First-principles data

| crystal | symmetry | method | result |
|---|---|---|---|
| Pb₂Se₅ | P1 | r2SCAN+rVV10 | hole mass along an axis tilted 24° from [110] 0.33 m₀; m* of holes at 19° from the normal to (001) 0.45 m₀; hole mass along an axis tilted 12° from [11̄0] 2.2 m₀ |
| AlBa₃Bi₃ | Cmce | r2SCAN+rVV10 | hole effective mass along [001] 0.27 m₀; m_h* along b 0.96 m₀; a-axis hole effective mass 1.4 m₀ |
| CaPbAc2O6 | P21/c | DFT (r2SCAN) | m* of holes at 15° from the normal to (001) 1.4 m₀; m_h* along b 1.5 m₀; effective mass of holes at 15° to the a-axis 2.1 m₀ |
| K4CaCl6 | R-3c | r2SCAN+rVV10 | basal-plane hole effective mass 10 m₀; hole effective mass along [001] 27 m₀ |
| FeLaO₄Ra | I4mm | r2SCAN+U | basal-plane hole effective mass 0.55 m₀ |
| CsK₂LaO₈V₂ | P2₁/m | DFT (r2SCAN) | m_h* along b 7.8 m₀; effective mass of holes at 4° to the a-axis 10 m₀; m* of holes at 4° from the normal to (001) 27 m₀ |
| C₂H₄N₆O₄ | P1̄ | r2SCAN+rVV10 | hole mass along an axis tilted 16° from [11̄0] 27 m₀ |
| Ca₂LaNaO₄ | P2/m | DFT (r2SCAN) | hole mass along an axis tilted 2° from [101̄] 0.54 m₀; hole mass along an axis tilted 3° from [101] 9.4 m₀; m_h* along b 18 m₀ |
| CdLi₂Se₄Zr | P2/m | DFT (r2SCAN) | m_h* along b 0.27 m₀; valence-band hole effective mass at an angle of 8° to c 1.2 m₀; m_h* (8° from a*) 5.8 m₀ |
| manganese tantalate | P3̄1m | r2SCAN+U | basal-plane hole effective mass 2.9 m₀; hole effective mass along [001] 6.6 m₀ |
| BiMoO₆Sn | P4₂nm | r2SCAN+U | basal-plane hole effective mass 3.3 m₀; hole effective mass along [001] 0.72 m₀ |
| BiPtF7 | P21/c | DFT (r2SCAN) | m_h* along b 7.1 m₀; m* of holes at 13° from the normal to (001) 11 m₀; effective mass of holes at 13° to the a-axis 18 m₀ |
| Cl₇Na₅Sr | Cmcm | DFT (r2SCAN) | hole effective mass along [001] 2.4 m₀; m_h* along b 4.5 m₀; a-axis hole effective mass 5.2 m₀ |
| MnO₈Sc₂U | Cmmm | r2SCAN+U | hole effective mass along [001] 1.7 m₀; a-axis hole effective mass 3.1 m₀; m_h* along b 3.7 m₀ |
| K₆SeTe₂ | Immm | r2SCAN+rVV10 | a-axis hole effective mass 7.7 m₀; hole effective mass along [001] 25 m₀; m_h* along b 37 m₀ |
| CsF₆RhTl | P312 | DFT (r2SCAN) | basal-plane hole effective mass 19 m₀ |
| KO₄Pu | C2/c | DFT (r2SCAN) | valence-band hole effective mass at an angle of 2° to c 7.1 m₀; m_h* along b 9.0 m₀; m_h* (2° from a*) 28 m₀ |
| C₆H₅O₃N | P2₁ | r2SCAN+rVV10 | a-axis hole effective mass 2.1 m₀; m_h* along b 5.8 m₀ |
| FePO4 | Pbca | r2SCAN+U | hole effective mass along [001] 4.0 m₀; m_h* along b 5.2 m₀; a-axis hole effective mass 5.7 m₀ |
| Ca₂O₆PbZr | R3 | DFT (r2SCAN) | basal-plane hole effective mass 4.9 m₀; hole effective mass along [001] 3.9 m₀ |
| Br₆CeSc₂ | C2/m | r2SCAN+rVV10 | m_h* along b 4.7 m₀; valence-band hole effective mass at an angle of 2° to c 15 m₀ |
| CaMgVO4F | C2/c | DFT (r2SCAN) | m_h* normal to the bc plane 2.6 m₀; m_h* along b 8.3 m₀; hole effective mass along [001] 11 m₀ |
| CaCd₂F₉K₃ | P3̄m1 | DFT (r2SCAN) | basal-plane hole effective mass 2.2 m₀; hole effective mass along [001] 2.6 m₀ |
| Br₆Cs₂FeSr | C2/m | r2SCAN+U+rVV10 | a-axis hole effective mass 12 m₀; m_h* along b 37 m₀; hole effective mass along [001] 46 m₀ |